First-principles data

Holes in CdGaAsS (R3m) was studied in HSE06 + spin-orbit coupling, where its thermopower S with 1e+18 carriers/cm³ at 900 K equals 599 μV/K, its thermopower S with 1e+19 carriers/cm³ at 900 K equals 404 μV/K, its thermopower S with 1e+20 carriers/cm³ at 900 K equals 228 μV/K and its thermopower S with 1e+21 carriers/cm³ at 900 K equals 92 μV/K.
Within r2SCAN + spin-orbit coupling, holes in the valence band of YBiV2O8 (I-4m2, tetragonal) is found to have a largest ratio of power factor to scattering time at 300 K of 9.5 ×10¹⁰ W/(m K² s), a largest ratio of power factor to scattering time at 600 K of 21 ×10¹⁰ W/(m K² s) and a largest ratio of power factor to scattering time at 900 K of 27 ×10¹⁰ W/(m K² s).
Within r2SCAN+SOC, Fe3Co2 (I4/mmm, tetragonal) is found to have a net magnetic moment μ of 2.4 μB per atom.
Ti5VZn4 (P4/mmm, tetragonal) was studied in r2SCAN meta-GGA, where its d(log moment)/d(log volume) equals 1.53 and its bulk modulus equals 124 GPa.